{"formula": "2H-niobium diselenide", "xc": "vdW-DF3-opt2", "remark": "doubtful: a label or description may not fit the structure that was computed", "unit cell volume (6 atoms) [Å³]": 132.1, "volume per atom [Å³]": 22.02}
{"formula": "Cu2ZrTe2Se", "sg": "C2/m", "xc": "HSE", "unit-cell volume (Z = 4) [Å³]": 585.6}